Calculated properties

Crystal  Symmetry  Case  Method  Remark  Result
copper zinc vanadium oxide CuZnV₂O₇  C2, No. 5  -  r²SCAN shifted to the HSE06 gap  -  589 nm index of refraction with vibration direction approximately normal to (100) 1.96; refractive index along the b axis at 589 nm 2.13; n(589 nm) at 7° from c 2.15
magnesium manganese oxide Mg₁₁Mn₂O₁₃  Immm, No. 71  -  HSE06  -  calculated direct band gap 4.31 eV
Cu2WO5  C2/m  at 300 K  r2SCAN  -  third- to second-order force ratio F_3/F_2 in percent at classical thermal displacements 16; percentage contribution of four-phonon processes to the scattering of heat-carrying phonons 29; coherence contribution to lattice thermal conductivity in percent 28
indium germanium tin oxide glass (Ge/(In+Ge+Sn) = 0.26, Sn/(In+Ge+Sn) = 0.14)  -  -  r²SCAN+rVV10  a learned potential made the glass  vibrational specific heat (harmonic, T = 100 K) 0.171 J/(g K); vibrational specific heat (harmonic, T = 150 K) 0.249 J/(g K); vibrational specific heat (harmonic, T = 200 K) 0.310 J/(g K); vibrational specific heat (harmonic, T = 250 K) 0.355 J/(g K); vibrational specific heat (harmonic, T = 300 K) 0.389 J/(g K); vibrational specific heat (harmonic, T = 400 K) 0.432 J/(g K)
ordered Sn₀.₃₇₅Si₀.₆₂₅  I4̄2m, No. 121  -  LDA  -  lowest zone-center optical phonon frequency (negative if imaginary) 74.62 cm^-1
Pr₃Sr₂As₄Br  R3̄m, No. 166  -  HSE06  4f levels left out  calculated band gap 0.18 eV
magnesium molybdenum oxide Mg₃MoO₆  R3, No. 146  neutral magnesium-site vacancy (V(Mg)), under Mg-rich growth conditions, 3a site at x = 0, y = 0, z = 0  r2SCAN  -  unrelaxed defect formation energy 9.53 eV; total moment difference (final − initial) 2 Bohr magnetons
amorphous Ge25Se70S5  -  -  r²SCAN with HSE06's shift  a learned potential made the glass; this method failed a lab check: Tauc gap, between like materials  calculated optical gap E_opt from Tauc extrapolation 1.851 eV
PtRb₂Br₂Cl₄  I4/mmm, No. 139  -  r²SCAN+rVV10 shifted to the HSE06 gap  -  long-wavelength index of refraction 1.98; electronic part of the relative permittivity (ε_el) 3.92; real refractive index (589 nm) 2.08; long-wavelength refractive-index anisotropy 0.126; birefringence (λ = 589 nm) 0.180; photon energy at which the direct absorption coefficient reaches 1 μm⁻¹ 3.25 eV
full-Heusler AlFe₂Ta  Fm3̄m, No. 225  under 4 GPa  r2SCAN  without LO-TO splitting  top zone-centre optical mode 358 cm^-1
ordered AgTe₀.₅S₁.₅  Cc, No. 9  -  r2SCAN  -  DOS-weighted average of E − E_VBM over occupied S 3p states -2.90 eV
Ti3SiCN  P-3m1  -  r2SCAN  -  average Bader charge of Ti 1.61 e; average Bader charge of Si -1.10 e; average Bader charge of C -1.90 e; average Bader charge of N -1.84 e
Y-Al-Bi compound Y₅Al₂Bi₂  Cmce, No. 64  -  r²SCAN+rVV10  -  average Bader volume per Y atom 18.5 Å3; average Bader volume per Al atom 35.2 Å3; average Bader volume per Bi atom 44.7 Å3
ordered In₀.₅Al₀.₅N  Pmc2₁, No. 26  -  r2SCAN  -  refractive index for polarisation parallel to the a-axis 2.316; refractive index n_b (E ∥ b) 2.350; refractive index for polarisation parallel to the c-axis 2.372
Sc4C3  I-43d  at 600 K  r2SCAN  -  third- to second-order force ratio F_3/F_2 in percent at classical thermal displacements 18; percentage contribution of four-phonon processes to the scattering of heat-carrying phonons 20; coherence contribution to lattice thermal conductivity in percent 18
Tl₅Te₂Br  I4/mcm, No. 140  -  r²SCAN+rVV10  -  volume 32.8 A^3/atom
Ba-In-Sn compound Ba₃In₄Sn₂  C2/m, No. 12  -  r2SCAN  -  partial DOS of Ba 5d states at E_F per eV and Ba atom 0.44; partial DOS of In 5s states at E_F per eV and In atom 0.031; partial DOS of In 5p states at E_F per eV and In atom 0.29; partial DOS of Sn 5s states at E_F per eV and Sn atom 0.015; partial DOS of Sn 5p states at E_F per eV and Sn atom 0.16
copper scandium tin sulfide CuScSn₂S₅  Cmc2₁, No. 36  -  HSE06  -  calculated direct band gap 1.15 eV; calculated energy gap including spin-orbit interaction 0.99 eV; calculated minimum direct band gap with spin-orbit coupling 1.15 eV
VSi2 on CdTe(001)  -  -  r2SCAN  -  interface energy 1.62 J/m2
C₈H₁₂Cl₄FeN₆  P1̄, No. 2  -  r²SCAN+rVV10  -  1s orbital population per H atom (occupied states) 0.5; DOS-weighted average of E − E_VBM over occupied H 1s states -8.33 eV; 3p orbital population per Cl atom (occupied states) 5.7; DOS-weighted average of E − E_VBM over occupied Cl 3p states -2.91 eV
Cu7As  Pmmn  -  r²SCAN+rVV10  -  imaginary part of the interband dielectric function at 0.5 eV 156; imaginary part of the interband dielectric function at 0.75 eV 84; imaginary part of the interband dielectric function at 1 eV 31; imaginary part of the interband dielectric function at 1.25 eV 15; imaginary part of the interband dielectric function at 1.5 eV 10; imaginary part of the interband dielectric function at 2 eV 10
tin nickel fluoride Sn₂NiF₆  -  two-dimensional crystal  PBEsol  -  calculated energy gap between occupied and unoccupied states 1.486 eV
Ca2Pd6Sb3  P-62m  -  r2SCAN  -  density of states at the Fermi level with spin-orbit coupling 0.27 per eV per atom
scandium manganese boride ScMn₂B₂  I4/mmm, No. 139  -  r2SCAN  -  incompressibility 144 GPa